Computed values

Formula, Space group, Case, Functional, Remark, Result, lab value
rhombohedral Au2 Zn15 Zr2, R-3m, -, r²SCAN, -, "intraband plasma frequency 3.81 eV; √⟨v_F²⟩ 5.78 ×10⁵ m/s; λ × ρ0 20.6 ×10⁻¹⁶ Ω m²; min. plasma freq. 3.71 eV; ωp,max 3.86 eV; electrical resistivity times electron mean free path (ρ·λ) for transport along the best axis 19.8 ×10⁻¹⁶ Ω m²", -
tetragonal Nb1 Rh2 Ta1, P4/mmm, -, r²SCAN, -, minimum Nb–Rh interatomic distance 2.78 angstrom; minimum Ta–Rh interatomic distance 2.78 angstrom, -
YbTaO4, C2/c, -, r²SCAN, -, formation energy per atom -3.36 eV/atom, -
monoclinic Mn1 Si2(20-1) surface, C2/m, NSP calculation, r²SCAN, -, specific surface energy 2.06 J/m2, -
monoclinic Te3 Ti1, P21/m, -, LDA, -, mean atomic volume 25.3 A^3/atom, -
monoclinic Hf1 Li2 Rb2 S4, C2/m, -, r²SCAN, -, formation energy per atom -1.65 eV/atom, -
PrNi5B2, P4/mmm, -, r²SCAN, -, shear elastic modulus 59 GPa; Young modulus 155 GPa, -
trigonal Sc1 Si1 Te3, P-31m, "oxygen substitutional on tellurium (OTe), at the defect's most favorable μ limit", r2SCAN+rVV10 with HSE06 band edges, -, midgap formation energy 1.57 eV, -
V2PtNi3, P4/mmm, -, PBEsol, -, density of electronic states g(E) within roughly 0.2 eV on either side of the Fermi level 1.219 states/eV per atom; G_VRH 88.15 GPa; E_Hill 235.6 GPa; C11 407.1 GPa; C12 131.7 GPa; C13 187.8 GPa, -
tetragonal Li1 Pa1 Pt6, P4/mmm, -, r²SCAN, -, CIELAB lightness L* 80; a* -6; CIELAB yellow-blue coordinate b* 0.00; C* 6, -
antiperovskite La3InC, -, -, r²SCAN, -, shear elastic modulus 39.0 GPa; Young modulus 95.9 GPa; transverse contraction ratio 0.23; mass per unit volume 6.23 g/cm3; inverse volume compressibility 59.0 GPa; universal anisotropic index 0.00, -
WTeO6, R-3, at 300 K, r²SCAN, -, "lattice contribution to the thermal conductivity 28 W/m-K; lattice contribution to thermal conductivity in the isotopically pure limit 28 W/m-K; lattice thermal conductivity including grain-boundary scattering (100 nm grains) 17 W/m-K; thermal diffusivity due to phonons 11 mm²/s; isochoric volumetric heat capacity 2.46 MJ/(m³ K); anharmonic linewidth/frequency (heat-capacity-weighted, %) 1.2", -
amorphous Al53Si47 oxide, -, -, r²SCAN, a learned potential made the glass, static dielectric constant 6.163, -
CuInS2, Pna21, -, r2SCAN + SOC, "The undoped crystal's own electrons and holes change the coefficient by 10 μV/K or more up to 10¹⁹ per cm³ at 600 K and up to 10²⁰ at 900 K, and the second set's often at heavier doping and lower temperature too. Those values, of which some even have their sign reversed, hang on the gap, and on giving electrons and holes the same relaxation time. r2SCAN usually makes a gap too narrow. HSE06 gives these bands a gap of 1.21 eV", electrical conductivity per relaxation time σ/τ of the undoped material at 300 K 0.0011 ×10¹⁸ per Ω m s; electrical conductivity per relaxation time σ/τ of the undoped material at 600 K 0.12 ×10¹⁸ per Ω m s; electrical conductivity per relaxation time σ/τ of the undoped material at 900 K 0.71 ×10¹⁸ per Ω m s, -
orthorhombic B2 S3, Cmc21, uniaxially strained by -0.5% along [100], r2SCAN+D3(BJ), -, theoretical band gap 2.32 eV, unstrained B2 S3 (phase not stated): band gap 3.7 eV
Cd(0001) on SiO2(0001) (quartz structure), -, -, r2SCAN+rVV10 with HSE06 band edges, -, Schottky barrier Φn 2.04 eV, -
hexagonal Se3 Te1 W2, P-6m2, -, r2SCAN+rVV10, -, bulk modulus 49 GPa, -
monoclinic Br1 F1 S1 Tl4, P21/m, -, r2SCAN+rVV10, -, minimum Tl–F interatomic distance 2.44 angstrom; minimum Tl–S interatomic distance 2.79 angstrom; minimum Tl–Br interatomic distance 3.16 angstrom, -
hexagonal Lu1 O3 Sc1, P63cm, -, r²SCAN, -, static εr 15.9, -
cubic CaZrF6, Fm-3m, -, r²SCAN, -, lowest optical phonon frequency at Γ (imaginary shown as negative) 17.96 cm^-1; mean high-frequency relative permittivity 1.898; directionally averaged long-wavelength refractive index 1.378; optical birefringence (extraordinary minus ordinary) 0.000, -
monoclinic La2 Mg1 O6 Si1, C2/m, -, rVV10, -, electron effective mass 0.72 m₀, -
trigonal Cs1 Fe1 Mo2 O8, P-3, T = 300 K, r2SCAN+U, -, median group velocity of heat-carrying phonons 2.0 km s⁻¹, -
hexagonal N2 W1 Zn1, P63mc, -, HSE06 + SOC, -, intrinsic Seebeck coefficient along the a axis at 300 K 1 μV K⁻¹; intrinsic Seebeck coefficient along the a axis at 600 K -23 μV K⁻¹; intrinsic Seebeck coefficient along the a axis at 900 K -29 μV K⁻¹; intrinsic Seebeck coefficient along the c axis at 300 K -230 μV K⁻¹; intrinsic Seebeck coefficient along the c axis at 600 K -187 μV K⁻¹; intrinsic Seebeck coefficient along the c axis at 900 K -169 μV K⁻¹, -
tetragonal Mg15 O16 Zn1, P4/mmm, T = 300 K, r²SCAN, -, "lattice contribution to the thermal conductivity along a within one grain of size 100 nm 14 W/m-K; single-grain lattice thermal conductivity κl (b axis, 100 nm grain) 14 W/m-K; intragranular κ_lat along the c axis (grain size 100 nm) 13 W/m-K", -